Crystal & Space group & Functional & Unit cell volume (Z = 2) [Å³] \\
\hline
trigonal Ba2SnI6 & P-3m1 & r2SCAN+rVV10 & 854.8 \\